Calculated properties

crystal & symmetry & theory & result \\
\hline
Sc$_3$Mg$_2$Cu$_2$ & Cmmm, No. 65 & r2SCAN & Sc 3d PDOS at E$_F$ (states/eV/Sc atom) 1.38; Cu 3d PDOS at E$_F$ (states/eV/Cu atom) 0.081 \\
ZrTiSe & P4/nmm, No. 129 & r2SCAN & Zr 4d PDOS at E$_F$ (states/eV/Zr atom) 0.61; Ti 3d PDOS at E$_F$ (states/eV/Ti atom) 0.63; Se 4p PDOS at E$_F$ (states/eV/Se atom) 0.071 \\
Y$_2$NS & P6$_3$/mmc, No. 194 & r2SCAN & Y 4d PDOS at E$_F$ (states/eV/Y atom) 0.64; N 2p PDOS at E$_F$ (states/eV/N atom) 0.059; S 3p PDOS at E$_F$ (states/eV/S atom) 0.062 \\
Rh$_2$Cm$_2$O$_7$ & Fd$\bar{3}$m, No. 227 & r2SCAN & Rh 4d PDOS at E$_F$ (states/eV/Rh atom) 0.67; curium 6d projected DOS at the Fermi energy per eV per curium atom 0.029; curium 5f projected DOS at the Fermi energy per eV per curium atom 0.21; O 2p PDOS at E$_F$ (states/eV/O atom) 0.17 \\
Co$_3$Al & Cmcm, No. 63 & r2SCAN & Co 3d PDOS at E$_F$ (states/eV/Co atom) 0.76; Al 3p PDOS at E$_F$ (states/eV/Al atom) 0.21 \\
YRhIn$_2$ & Cmcm, No. 63 & r2SCAN & Y 4d PDOS at E$_F$ (states/eV/Y atom) 0.70; Rh 4d PDOS at E$_F$ (states/eV/Rh atom) 0.38; In 5s PDOS at E$_F$ (states/eV/In atom) 0.051; In 5p PDOS at E$_F$ (states/eV/In atom) 0.42 \\
Sr$_2$GaSbAs & P2$_1$/m, No. 11 & r2SCAN+rVV10 & As 4p PDOS at E$_F$ (states/eV/As atom) 0.22 \\
YZrTaN$_3$ & P2$_1$/m, No. 11 & r2SCAN & Y 4d PDOS at E$_F$ (states/eV/Y atom) 0.14; Zr 4d PDOS at E$_F$ (states/eV/Zr atom) 0.34; Ta 5d PDOS at E$_F$ (states/eV/Ta atom) 0.64; N 2p PDOS at E$_F$ (states/eV/N atom) 0.11 \\
PdZnAl & I4mm, No. 107 & r2SCAN & Pd 4d PDOS at E$_F$ (states/eV/Pd atom) 0.13; Zn 3d PDOS at E$_F$ (states/eV/Zn atom) 0.009; Al 3p PDOS at E$_F$ (states/eV/Al atom) 0.31 \\
tetragonal ordered Cs0.5Rb0.5Po2 & P4/mmm, no. 123 & r2SCAN+rVV10 & Po 6p PDOS at E$_F$ (states/eV/Po atom) 0.43 \\
Ti4NiIr3 & I4/mmm & r2SCAN & Ti 3d PDOS at E$_F$ (states/eV/Ti atom) 1.34; Ni 3d PDOS at E$_F$ (states/eV/Ni atom) 0.82; Ir 5d PDOS at E$_F$ (states/eV/Ir atom) 0.46 \\
NbV6Mo5 & Cmmm & r2SCAN & Nb 4d PDOS at E$_F$ (states/eV/Nb atom) 0.84; V 3d PDOS at E$_F$ (states/eV/V atom) 0.86; Mo 4d PDOS at E$_F$ (states/eV/Mo atom) 0.55 \\
Mg$_2$Pd$_5$Ag & I4/mmm, No. 139 & r2SCAN & Pd 4d PDOS at E$_F$ (states/eV/Pd atom) 0.78; Ag 4d PDOS at E$_F$ (states/eV/Ag atom) 0.055 \\
GdCuAl$_3$ & I4mm, No. 107 & r2SCAN & Gd 5d PDOS at E$_F$ (states/eV/Gd atom) 0.45; Gd 4f PDOS at E$_F$ (states/eV/Gd atom) 0.028; Cu 3d PDOS at E$_F$ (states/eV/Cu atom) 0.052; Al 3p PDOS at E$_F$ (states/eV/Al atom) 0.17 \\
LaCrC & P4/nmm, No. 129 & r2SCAN+rVV10 & La 5d PDOS at E$_F$ (states/eV/La atom) 0.88; La 4f PDOS at E$_F$ (states/eV/La atom) 0.11; Cr 3d PDOS at E$_F$ (states/eV/Cr atom) 0.77; C 2p PDOS at E$_F$ (states/eV/C atom) 0.12 \\
SrNiHfS$_3$ & P2$_1$/m, No. 11 & r2SCAN & Sr 4d PDOS at E$_F$ (states/eV/Sr atom) 0.057; Ni 3d PDOS at E$_F$ (states/eV/Ni atom) 0.38; Hf 5d PDOS at E$_F$ (states/eV/Hf atom) 0.21; S 3p PDOS at E$_F$ (states/eV/S atom) 0.056 \\